DFT results

| Crystal | Symmetry | Case | Functional | Result |
|---|---|---|---|---|
| B19 WIr | Pmma | - | DFT-r2SCAN | plasma frequency 6.7 eV; root-mean-square Fermi velocity 0.65 ×10⁶ m/s; logarithmic average phonon frequency ω_log 17 meV; root-mean-square phonon energy ħω_2 weighted by electron–phonon coupling 18 meV; λ⟨ω²⟩ 160 meV²; λ-weighted median phonon energy 18 meV |
| Tl4TiSe4 | P21/c | - | r²SCAN+rVV10 | hull distance 0.0 meV per atom; cohesive energy 3.55 eV/atom; ρ 7.20 g/cm3; formation enthalpy with spin-orbit coupling -0.699 eV/atom |
| intermetallic Sc3ZrGa12 | P4/mmm, No. 123 | Cd-for-Sc substitution (Cd(Sc)) (site 2 of 2), site fraction 1/6 | DFT-r2SCAN | substitution energy E_sub 3.13 eV |
| intermetallic HfTi2Sn | Cmcm, No. 63 | - | DFT-r2SCAN | DOS at EF with SOC 0.52 per eV per atom |
| Sc6Pt5Ga | P2/m | - | DFT-r2SCAN | NN Sc–Pt separation 2.70 Å; NN Sc–Ga separation 2.88 Å |
| TlAsClF3 | P-1 | - | DFT-r2SCAN | effective mass of holes in a direction inclined at 7° to [10−1] 2.3 m_e; effective mass of holes in a direction inclined at 33° to [1−10] 4.8 m_e; effective mass of holes at 13° to the ac-plane normal 6.0 m_e |
| C18H4F4N4S4 | P-1 | - | r²SCAN+rVV10 | calculated minimum direct band gap 1.54 eV |
| Cl1 Si1 Te1 | C2/m, No. 12 | - | r²SCAN+rVV10 | electric field gradient (EFG) Vzz at silicon nuclei -3.30 ×10²¹ V/m²; quadrupole asymmetry parameter for silicon 0.47; electric field gradient (EFG) Vzz at tellurium nuclei -59.3 ×10²¹ V/m²; quadrupole asymmetry parameter for tellurium 0.45; electric field gradient (EFG) Vzz at chlorine nuclei 19.8 ×10²¹ V/m²; quadrupole asymmetry parameter for chlorine 0.00 |